Simulation summary

r2SCAN meta-GGA predicts that orthorhombic O4Rb2SbTl (Imm2, No. 44) (remark: doubtful) has a hole mass (harmonic mean over directions) of 1.249 m_e.